We ran DFT (r2SCAN) on Sn3Sr7O2 [Cmmm] and found that its 5s orbital population per Sn atom (occupied states) is 1.7, its centre of gravity of the occupied Sn 5s states with respect to the Fermi energy is -6.72 eV, its 5p orbital population per Sn atom (occupied states) is 4.1, its centre of gravity of the occupied Sn 5p states with respect to the Fermi energy is -1.30 eV, its 2p orbital population per O atom (occupied states) is 5.4 and its centre of gravity of the occupied O 2p states with respect to the Fermi energy is -4.14 eV. When Sr2ScAu3Sn4 [P-4m2] is calculated with DFT (r2SCAN), the 5p orbital population per Sn atom (occupied states) is 3.3 and the centre of gravity of the occupied Sn 5p states with respect to the Fermi energy is -2.57 eV. We ran DFT (r2SCAN) on AgSiF6 [P-1] (T = 600 K) and found that its upper cut-off frequency enclosing 50% of the integrated spectral thermal conductivity κ(ω) for 100 nm grains is 58 1/cm and its upper cut-off frequency enclosing 90% of the integrated spectral thermal conductivity κ(ω) for 100 nm grains is 487 1/cm. When ZnAgRhLa2 [P21/m] is calculated with DFT (r2SCAN), the zz component of the Rh electric-field-gradient tensor in its principal axis system is -15.4 ×10²¹ V/m², the (Vxx − Vyy)/Vzz at the Rh site is 0.38, the zz component of the Ag electric-field-gradient tensor in its principal axis system is 6.61 ×10²¹ V/m², the (Vxx − Vyy)/Vzz at the Ag site is 0.70, the zz component of the Zn electric-field-gradient tensor in its principal axis system is -5.22 ×10²¹ V/m² and the (Vxx − Vyy)/Vzz at the Zn site is 0.05. We ran r2SCAN+rVV10 shifted to the HSE06 gap on C9H11CdClN6O [P-1] and found that its index of refraction at 589 nm along a principal axis tilted 42° from b is 1.61, its refractive index n at 39° from [100] (λ = 589 nm) is 1.79 and its refractive index (589 nm, 43° from c) is 1.86. We ran GW (G₀W₀@PBEsol) on AlLa [Pm-3m] and found that its DOS within ~0.2 eV of EF is 0.274 states/eV per atom and its average vF is 5.629 10⁵ m/s. When Cu on Be's site in BeCN2 [I-4m2] is calculated with r2SCAN with HSE06 band edges, the (+/0) level relative to the valence band maximum is 0.35 eV, the (+/0) level's depth below the conduction band minimum is 4.65 eV, the (0/-) level relative to the valence band maximum is 1.72 eV and the (0/-) level's depth below the conduction band minimum is 3.29 eV. We ran r2SCAN+U on SrNiS2O8 [R-3] and found that its convex hull distance ΔE_hull is 23 meV/atom and its density is 4.04 g/cm³. When USc2K2S6 [C2/m] is calculated with hybrid DFT (HSE06), the calculated direct gap Eg^dir is 2.64 eV. When Al3AgFe2 [P4/mmm] is calculated with DFT (PBEsol), the ΔHf is -0.29 eV/atom. We ran r2SCAN+U on VAuO4 [P-1] and found that its bulk elastic modulus is 106 GPa. We ran r2SCAN + spin-orbit coupling on BaY(PO4)2 [C2/m] and found that its MAE per unit volume is 0.0019 MJ/m³, its magnetic anisotropy energy (MAE) is 0.0012 meV per magnetic atom and its magnetic polarization J (spin only) is 0.06 T. We ran r2SCAN+U on MgFeSi2O6 [C2/c] and found that its percent a-axis strain at 1% volumetric strain is 0.27, its Δb/b (%) per 1% ΔV/V is 0.47 and its percentage change in lattice constant c for a volume change of 1% is 0.32. When Ru2Al [P-3m1] is calculated with DFT (PBEsol) (remark: not the ground state), the DOS within ~0.2 eV of EF is 0.613 states/eV per atom, the spin polarisation of the electronic states near the Fermi level is -3.78 % and the largest local spin magnetic moment μ_spin is 1.288 μB. When AlAg2Ti [Fm-3m] is calculated with DFT (r2SCAN), the DOS within ~0.2 eV of EF is 0.506 states/eV per atom and the average vF is 4.347 10⁵ m/s. We ran r2SCAN+rVV10 on HoSmK2Te4 [P2/m] and found that its mean Bader effective charge QB of K is 0.79 e, its mean Bader effective charge QB of Sm is 1.78 e, its mean Bader effective charge QB of Ho is 1.81 e and its mean Bader effective charge QB of Te is -1.29 e. We ran DFT (r2SCAN) on NaP4N7 [C2/c] (at 300 K) and found that its cubic anharmonicity of the forces at classical thermal amplitudes as a percentage of the harmonic term is 11, its % of heat-carrying phonon scattering from 4ph processes is 9 and its wave-like tunneling share of κL in percent is 3. We ran HSE06+D3(BJ) on V2ZrHfSe8 [P2/m] (at 1 gigapascals) and found that its total magnetic moment per atom is 0.17 μ_B/atom. We ran MACE-MPA-0 (machine-learned potential) on Al2AgCuS2Te2 [P1] (ordered, space group P1, 67% unlike pairs) and found that its V/N is 24.7 Å³ per atom. When Cd3STe2 [Imm2] (-3% biaxial strain in the (001) plane, other dimensions held) is calculated with hybrid DFT (HSE06), the calculated minimum direct band gap is 1.470 eV, the total energy per atom referenced to zero strain is 18.45 meV/atom and the mean biaxial stress (tension positive) is -3.317 GPa. When interstitial Hf in alpha-NaFeO2-type SrHfN2 [R-3m] (in the growth that favours it most) is calculated with r2SCAN with HSE06 band edges (remark: further charges may be stable), the formation energy with the Fermi level at midgap is 3.33 eV. We ran DFT (r2SCAN) on BiNa7O6 [C2/m] and found that its energy separation between the two highest valence bands is 0.01 eV. We ran DFT (r2SCAN) on AlTi2Sb3 [P-4m2] and found that its plasma frequency ωp is 3.40 eV, its root mean square (RMS) electron velocity on the Fermi surface is 4.57 ×10⁵ m/s, its λ × ρ0 is 20.7 ×10⁻¹⁶ Ω m², its plasma frequency along the direction where it is lowest is 1.53 eV, its highest plasma frequency ωp in any direction is 4.02 eV and its ρλ product along the best axis is 14.9 ×10⁻¹⁶ Ω m². We ran DFT (r2SCAN) on chromous sulfide (CrS) [P63/mmc] (remark: not the ground state) and found that its bulk elastic modulus is 85 GPa. We ran r2SCAN+rVV10 on Im-3m Mo(110) on I-42d ZnSnSb2(110) (remark: this method failed a lab check: work of separation) and found that its interface separation energy is 2.46 J m⁻². When CdLiCsSe2 [Cm] is calculated with DFT-LDA (remark: doubtful: it includes the strain energy of another functional's geometry), the energy relative to the I-4m2 ordering is 25.13 meV/atom. We ran DFT (r2SCAN) on Ga8Zn3Mg3 [Immm] and found that its Fermi-level DOS projected onto Zn 3d orbitals (per eV per Zn atom) is 0.013, its Fermi-level DOS projected onto Ga 4s orbitals (per eV per Ga atom) is 0.11 and its Fermi-level DOS projected onto Ga 4p orbitals (per eV per Ga atom) is 0.29. We ran DFT (PBEsol) on Sn7S2SeTe4 [R3m] and found that its ΔHf is -0.35 eV/atom. When Ga_Ca in GaBiCa2O6 [P21/c] (chemical potentials set by the host's decomposition products) is calculated with r2SCAN with HSE06 band edges (remark: further charges may be stable), the defect formation energy of the +1 charge state for EF at the valence band edge is -0.33 eV and the defect formation energy of the -1 charge state for EF at the valence band edge is 5.11 eV. When atokite (SnPd3) is calculated with PET-OMat-S (machine-learned potential), the isotropic aggregate VP is 4.473 km s⁻¹, the vt (polycrystal) is 2.258 km s⁻¹ and the θD from the mean sound velocity is 296.2 K. We ran r2SCAN+rVV10 on zirconium(III) chloride (ZrCl3) [C2/m] and found that its dE_g/dP is -89.4 meV/GPa, its calculated V(dE_g/dV) is 1.55 eV, its calculated V(∂Eg^dir/∂V) is 1.40 eV and its bulk modulus (K) is 17.3 GPa. When La4PSb3 [Cmmm] is calculated with DFT (PBEsol), the V/N is 31.8 Å³ per atom.